Simulation summary

## TiOF [P2/m]
r²SCAN+U results
cell volume V (3 atoms): 33.36 Å³

## Hg3MgS2Se2 [Cmm2]
PET-OMAD-S (machine-learned potential) results
cell volume V: 420.0 Å³
number of formula units Z: 2
volume per atom: 26.25 Å³